| compound | space group | theory | result |
|---|---|---|---|
| neptunium(IV) bromide | #141 | DFT (PBEsol) | volume of the conventional unit cell 595.1 Å³; number of atoms in the cell 20 |
| GeO6PbTe | #149 | r²SCAN+rVV10 | volume of the conventional unit cell 122.0 Å³; number of atoms in the cell 9 |
| TeS2 | Fdd2 | PET-OMat-S (machine-learned potential) | volume of the conventional unit cell 686.6 Å³; number of formula units Z 8; volume per atom 28.61 Å³ |
| CuF6Tl | #148 | DFT (r2SCAN) | volume of the conventional unit cell (hexagonal axes) 309.1 Å³; number of atoms in the cell 24 |
| NbO6ScSr2 | #123 | DFT (PBEsol) | volume of the conventional unit cell 131.3 Å³; number of formula units Z 1 |
| Al6As6GaSb | #160 | DFT (PBE) | volume of the conventional unit cell (hexagonal axes) 1028 Å³; number of atoms in the cell 42 |
| AlNOZn | #26 | r²SCAN+rVV10 | volume of the conventional unit cell (8 atoms) 87.60 Å³; volume per atom 10.95 Å³ |
| HfV2Ru5B2 | P4/mbm | DFT (r2SCAN) | volume of the conventional unit cell 257.6 Å³; number of atoms in the cell 20; volume per atom 12.88 Å³ |
| CuPdSn6 | #148 | DFT (r2SCAN) | volume of the conventional unit cell (hexagonal axes, Z = 3) 572.2 Å³ |
| C14H26Mo2N3NaO17 | #1 | r²SCAN+U+rVV10 | volume of the conventional unit cell 562.6 Å³; number of atoms in the cell 63; volume per atom 8.930 Å³ |
| CoCu5Al6 | C2/m | DFT (r2SCAN) | volume of the conventional unit cell 301.6 Å³; number of atoms in the cell 24 |
| B8Nb3Sc | #191 | DFT (r2SCAN) | volume of the conventional unit cell (12 atoms) 111.8 Å³ |
| HNaSeZn | #166 | rev-vdW-DF2 | volume of the conventional unit cell (hexagonal axes) 450.6 Å³; number of atoms in the cell 24; volume per atom 18.77 Å³ |
| AlGa5Ta2 | #115 | r²SCAN+rVV10 | volume of the conventional unit cell (8 atoms) 123.3 Å³ |
| Al3AsBPSb2 | #38 | PET-OMAD-S (machine-learned potential) | volume of the conventional unit cell 358.5 Å³; number of atoms in the cell 16 |
| SeSn5Te4 | #139 | DFT (r2SCAN) | volume of the conventional unit cell (20 atoms) 626.7 Å³ |